Simulation summary

## ramsdellite TiO2 [Pnma], +1.5% uniaxial strain along [010]
DFT-HSE06 results
distance from Ti to its farthest first-shell neighbor: 2.047 Å
mean strain normal to the load axis: -0.324 %